Formula; Symmetry; Theory; Result
VTiZrN3; P3m1, No. 156; PBE; "cell volume V (6 atoms) 60.85 Å³; volume per atom 10.14 Å³"
Au2Sr; P6/mmm, No. 191; PBE; "cell volume V 78.55 Å³; number of atoms in the cell 3"
Zr2YN3; I4/mmm, No. 139; r²SCAN-L; cell volume V (12 atoms) 153.7 Å³
Cd4Te6O13Cl6; P-1; r²SCAN+D4; "cell volume V 1020 Å³; number of atoms in the cell 58"